At the HSE06 level, Ta4Pd in I4/m shows a density of states within about 0.2 eV of the Fermi energy of 0.664 states/eV per atom.
At the HSE06 level, LiPbB5O10 in P21/c shows a calculated E_gap of 1.81 eV.